Compound & Symmetry & Functional & Average altermagnetic spin splitting (HSE06) [eV] \\
\hline
Ca$_{3}$Mo$_{2}$O$_{7}$ & Cmc2$_{1}$, orthorhombic & HSE06 & 0.016 \\